r2SCAN+rVV10 run on MoN(10-10) [P63mc]/Cu2ZnGeSe4(001) [I-42m] junction finished: shortest interatomic distance across the interface = 2.69 Å
r2SCAN+rVV10 run on Mg(10-10) [P63/mmc]/RbI(100) [Fm-3m] junction finished: shortest interatomic distance across the interface = 3.06 Å, interfacial dipole shift = 1.20 eV
r2SCAN+rVV10 run on Pt2Te3(0001) [R-3m]/RuGe(100) [P213] junction finished: shortest interatomic distance across the interface = 2.52 Å, interfacial dipole shift = 0.00 eV
r2SCAN+rVV10 run on Ba3SnO(110) [Pm-3m]/MoS2(0001) [P63/mmc] junction finished: shortest interatomic distance across the interface = 3.05 Å, interfacial dipole shift = -2.91 eV
r2SCAN+rVV10 run on SiO2(100) [I-42d]/Sc2O3(110) [Ia-3] junction finished: shortest interatomic distance across the interface = 1.63 Å
r2SCAN+rVV10 run on Sr2In2O5(100) [Ima2]/InP(100) [F-43m] junction finished: shortest interatomic distance across the interface = 2.02 Å
r2SCAN+rVV10 run on NiSi2(111) [Fm-3m]/HfO2(10-1) [P21/c] junction finished: shortest interatomic distance across the interface = 1.67 Å, interfacial dipole shift = 0.868 eV
r2SCAN+rVV10 run on P3221 SiO2(10-10) on Pmc21 AlInN2(010) [wurtzite (10-10)] finished: shortest interatomic distance across the interface = 1.76 Å
r2SCAN+rVV10 run on Cmcm ZrGe2(010) on P63mc GaN(11-20) finished: shortest interatomic distance across the interface = 2.17 Å, interfacial dipole shift = -0.19 eV
r2SCAN+rVV10 run on ZrW2(111) [Fd-3m]/InPS4(100) [I-4] junction finished: shortest interatomic distance across the interface = 2.27 Å
r2SCAN+rVV10 run on Im-3m Mo(110) on I-42d AgGaS2(110) finished: shortest interatomic distance across the interface = 2.41 Å, interfacial dipole shift = 0.24 eV
r2SCAN+rVV10 run on SrNb4O6(001) [P4/mmm]/KPrTe2(10-14) [R-3m] junction finished: shortest interatomic distance across the interface = 2.64 Å, interfacial dipole shift = -0.905 eV
r2SCAN+rVV10 run on ZrN(100) [Fm-3m]/SrO(100) [Fm-3m] junction finished: shortest interatomic distance across the interface = 2.12 Å, interfacial dipole shift = 1.51 eV
r2SCAN+rVV10 run on ThGe(100) [Fm-3m]/In4Te3(010) [Pnnm] junction finished: shortest interatomic distance across the interface = 2.83 Å, interfacial dipole shift = -0.45 eV
r2SCAN+rVV10 run on NiS(11-20) [R3m]/PtF4(010) [Fdd2] junction finished: shortest interatomic distance across the interface = 1.93 Å
r2SCAN+rVV10 run on Ta2C(0001) [P-3m1]/Zn2SnO4(101) [Imma] [spinel (111)] junction finished: shortest interatomic distance across the interface = 2.15 Å, interfacial dipole shift = 0.999 eV
r2SCAN+rVV10 run on PtSi(011) [Pnma]/NiSb(0001) [P63/mmc] junction finished: shortest interatomic distance across the interface = 2.26 Å
r2SCAN+rVV10 run on Ni3Ge(100) [Pm-3m]/Bi2O3(10-1) [P21/c] junction finished: shortest interatomic distance across the interface = 1.87 Å, interfacial dipole shift = 1.64 eV
r2SCAN+rVV10 run on Cu(100) [Fm-3m]/B6P(10-11) [R-3m] junction, coincidence cell 2 finished: shortest interatomic distance across the interface = 2.13 Å, interfacial dipole shift = -1.24 eV
r2SCAN+rVV10 run on BiTaO4(010) [Pnna]/SiO2(10-10) [P3221] junction finished: shortest interatomic distance across the interface = 1.61 Å
r2SCAN+rVV10 run on RuB2(001) [Pmmn]/SnO2(110) [P42/mnm] junction, coincidence cell 4 finished: shortest interatomic distance across the interface = 1.92 Å, interfacial dipole shift = -2.62 eV
r2SCAN+rVV10 run on P3121 GeO2(10-10) on Pmc21 InGaN2(010) [wurtzite (10-10)] finished: shortest interatomic distance across the interface = 1.82 Å
r2SCAN+rVV10 run on RuAl(110) [Pm-3m]/CaTiO3(100) [Pnma] junction finished: shortest interatomic distance across the interface = 1.83 Å, interfacial dipole shift = 0.717 eV
r2SCAN+rVV10 run on I4/mmm In(101) on P63/mmc Pt2Si3(0001) finished: shortest interatomic distance across the interface = 2.74 Å